Simulation summary

Formula & Symmetry & Case & Functional & Result \\
\hline
(101)-oriented tetragonal AgCsO surface & I4/mmm & outermost layer half a plane of Cs, subsurface O & r2SCAN+rVV10 & displacement of surface cesium atoms away from the middle of the slab -0.10 Å \\
(112)-oriented tetragonal Cu$_3$Mn surface & I4/mmm & outermost layer Cu3Mn, subsurface Cu3Mn & r²SCAN & displacement of surface copper atoms away from the middle of the slab -0.06 Å; displacement of surface manganese atoms away from the middle of the slab 0.09 Å \\